r²SCAN gives orthorhombic NiPtRu$_2$Si$_4$ in #38 an average DOS within approximately ±0.2 eV of the Fermi level of 0.462 states/eV per atom. DFT-LDA predicts that rock salt TiC has an average DOS within approximately ±0.2 eV of the Fermi level of 0.145 states/eV per atom. LDA+U+SOC gives tetragonal Mn$_2$NdBaO$_6$ in #123 an average DOS within approximately ±0.2 eV of the Fermi level of 0.222 states/eV per atom and a largest local spin magnetic moment μ$_{spin}$ of 2.923 Bohr magnetons. r²SCAN predicts that tetragonal WAs in #129 has an average DOS within approximately ±0.2 eV of the Fermi level of 0.456 states/eV per atom and a Fermi-surface average of v$_F$ of 6.516 10⁵ m/s.